Computed values

r2SCAN with HSE06 band edges gives C substituting for N in Zn$_{2}$VN$_{3}$ (Cmc2$_{1}$) (Wyckoff position 4a (0, 0.35, 0.85)) a unpaired electrons (charge +3) of 0.00, a unpaired electrons (charge +1) of 0.00, a unpaired electrons (charge 0) of 1 and a unpaired electrons (charge -1) of 0.00.
r²SCAN predicts that olivine-type Mg$_{2}$GeSe$_{4}$ has a lattice thermal conductivity in its best direction at 300 K by the Boltzmann equation in r2SCAN of 3.74 W/(m K).
r²SCAN gives MgNi$_{6}$In$_{5}$ (Immm) an interband ε2 (0.5 eV) of 22, an interband ε2 (0.75 eV) of 5.6, an interband ε2 (1 eV) of 5.5, an interband ε2 (1.25 eV) of 7.1, an interband ε2 (1.5 eV) of 8.3 and an interband ε2 (2 eV) of 8.9.
HSE06 gives Sn$_{6}$GeSi$_{3}$ (R3m) (remark: doubtful: the k-mesh, or the interpolation on it, may be too coarse) a density of states within about 0.2 eV of the Fermi level of 0.057 states/eV per atom.